Computed values

crystal, system, method, remark, κL [W m-1 K-1], isotope-pure lattice thermal conductivity (LTC) [W m-1 K-1], lattice thermal conductivity at a crystallite size of 100 nm [W m-1 K-1], phononic thermal diffusivity [mm²/s], isochoric volumetric heat capacity [MJ/(m³ K)], specific-heat-weighted anharmonic phonon linewidth in percent of frequency
AlB2-type chromium diboride, calculated at 600 K, DFT-r2SCAN, "metallic, and in good metals electrons carry most of the heat; the lattice part leaves out scattering by electrons, so may be too high", 35, 38, 19, 7.7, 4.58, 1.4